Calculated properties

1. Bi2CuS4 (space group Pnma, orthorhombic): r2SCAN+rVV10 computed band gap 0.00 eV
2. Sr2CaWO6 (space group P2_1/c, monoclinic), missing calcium atom: HSE06 transition level below conduction band (+4/+1) 3.24 eV
3. FeCr2Te4 (space group C2/m), Cr and Fe on each other's sites, charge: 0: r²SCAN energy to exchange two nearby atoms 0.21 eV
4. Cu (space group Im-3m): r²SCAN mean Bader charge (Cu) 0.00 e
5. La2GeWO8 (space group I-4, tetragonal): r²SCAN distance to the next valence band 0.00 eV
6. TiS2 (space group R-3m, rhombohedral): r2SCAN+rVV10 computed layer band gap 0.29 eV, computed layer least direct gap 0.62 eV
7. ZrNi5Zn7 (space group Imm2, orthorhombic): r²SCAN interband ε2 (3 eV) 13, interband ε2 (5 eV) 6.8
8. BiO2 (space group P4_2/mnm, tetragonal): PBEsol density of states within about 0.2 eV of the Fermi level 0.380 states/eV per atom, shear modulus (Hill average) 47.83 GPa, Young's modulus (Hill average) 128.2 GPa, energy relative to the C2/c structure 52.45 meV/atom, Poisson's ratio (Hill average) 0.340
9. InP, -2% biaxial strain in the (110) plane: PBEsol energy relative to the unstrained cell 8.323 meV/atom, mean in-plane stress, positive in tension -2.629 GPa
10. Ag6Se2S (space group C2/c, monoclinic): r²SCAN volume 24.0 Å³/atom
11. CaB4S7 (space group Pmn21), S on B's site, site 4b at 0.12 0.67 0.37: HSE06 (remark: further charges may be stable) transition level above valence band (+3/+1) 0.55 eV, transition level below conduction band (+3/+1) 3.22 eV, transition level above valence band (+1/0) 1.36 eV, transition level below conduction band (+1/0) 2.42 eV, transition level above valence band (0/-1) 1.54 eV, transition level below conduction band (0/-1) 2.23 eV
12. 1L-GaSe/1L-SiH: r2SCAN+rVV10 with HSE06 band edges (remark: this method failed a lab check: barrier for holes) hole barrier from the lower sheet into the upper 0.775 eV
13. Cd2V2O7 (space group P-1, triclinic): r2SCAN with spin–orbit coupling r2SCAN gap with the coupling 2.97 eV
14. Y2SiS5 (space group P2_1/c, monoclinic): r²SCAN formation energy -1.76 eV/atom
15. MgHg2S3 (space group Cmc2_1, orthorhombic), sulfur-on-mercury antisite defect: r2SCAN+rVV10 with HSE06 band edges (remark: further charges may be stable) unpaired electrons (charge +2) 0.00, unpaired electrons (charge +1) 1, unpaired electrons (charge 0) 0.00, unpaired electrons (charge -2) 0.00
16. Bi3FeO6 (space group Cmc21), (110) surface, ending in O over Bi, O and Fe, from the bulk band edges: r2SCAN+U surface ionization energy 5.48 eV